Cu$_{2}$Al$_{2}$Se$_{3}$S (C2) by r²SCAN+rVV10 -> volume of the conventional unit cell (16 atoms) 328.3 Å³
rock-salt VN (Fm-3m) by DFT (PBEsol) -> volume of the conventional unit cell (8 atoms) 68.05 Å³
NaCl-type BaTe by DFT (PBEsol) -> volume of the conventional unit cell 335.0 Å³, number of formula units Z 4
pyrochlore Lu$_{2}$Ti$_{2}$O$_{7}$ by DFT (PBEsol) -> volume of the conventional unit cell 993.8 Å³, number of atoms in the cell 88, volume per atom 11.29 Å³
Mg$_{21}$Al$_{2}$O$_{24}$ (C2/m) by DFT (r2SCAN) -> volume of the conventional unit cell (Z = 2) 873.3 Å³, volume per atom 9.290 Å³
Nb$_{2}$CN (R$\bar{3}$m) by DFT (r2SCAN) -> volume of the conventional unit cell (hexagonal axes, Z = 3) 132.9 Å³
NbMoS4 (P-3m1) by r²SCAN+rVV10 -> volume of the conventional unit cell 225.7 Å³, number of formula units Z 2
Li$_{2}$HOCl (Pnma) by SevenNet-l3i5 (machine-learned potential) -> volume of the conventional unit cell (20 atoms) 306.9 Å³
MnPd$_{2}$O$_{6}$ (P$\bar{3}$1m) by rVV10 -> volume of the conventional unit cell 102.4 Å³, number of atoms in the cell 9
MoPtAgAl (F$\bar{4}$3m) by PET-OMat-S (machine-learned potential) -> volume of the conventional unit cell 254.3 Å³, number of formula units Z 4
SiBiTe$_{3}$ (P2$_{1}$/m) by r²SCAN+rVV10 -> volume of the conventional unit cell 311.8 Å³, number of formula units Z 2, volume per atom 31.18 Å³
GaB2Sb3 (P3m1) by DFT (PBEsol) -> volume of the conventional unit cell 252.0 Å³, number of formula units Z 2
TaSe$_{2}$ (Fmm2) by HSE06+D3(BJ) -> volume of the conventional unit cell (12 atoms) 248.9 Å³, volume per atom 20.74 Å³
YHf$_{2}$Zr$_{3}$N$_{6}$ (C2/m) by DFT (r2SCAN) -> volume of the conventional unit cell 294.0 Å³, number of atoms in the cell 24
Pb$_{3}$HgTe$_{4}$ (P4/mmm) by PET-MAD-S 1.6 (machine-learned potential) -> volume of the conventional unit cell (8 atoms) 269.1 Å³
Li$_{2}$Ag$_{2}$TiSe$_{4}$ (C222) by rMS-RPBEl -> volume of the conventional unit cell 497.4 Å³, number of atoms in the cell 18
SrAl$_{2}$Si$_{2}$O$_{8}$ (P$\bar{3}$) by DFT (PBEsol) -> volume of the conventional unit cell 178.4 Å³, number of atoms in the cell 13
PdNb$_{2}$S$_{4}$Se$_{2}$ (C2/m) by r²SCAN+D3(BJ) -> volume of the conventional unit cell 362.2 Å³, number of atoms in the cell 18
Ag$_{2}$In$_{3}$Al$_{3}$ (R32) by r²SCAN+SOC -> volume of the conventional unit cell (hexagonal axes) 483.4 Å³, number of formula units Z 3
BaAlTaO$_{5}$ (Cmce) by DFT (r2SCAN) -> volume of the conventional unit cell 845.4 Å³, number of atoms in the cell 64, volume per atom 13.21 Å³
Cu$_{5}$Mn$_{2}$O$_{10}$ (P$\bar{1}$) by r²SCAN+U -> volume of the conventional unit cell 198.9 Å³, number of atoms in the cell 17, volume per atom 11.70 Å³
B2 FeCo by EAM (force field) -> volume of the conventional unit cell (Z = 1) 22.75 Å³
CdZn$_{4}$Se$_{3}$Te$_{2}$ (R3m) by PET-MAD-S 1.6 (machine-learned potential) -> volume of the conventional unit cell (hexagonal axes) 783.1 Å³, number of atoms in the cell 30
Bi$_{2}$ZnO$_{4}$ (P4/ncc) by hybrid DFT (HSE06) -> volume of the conventional unit cell (Z = 4) 445.2 Å³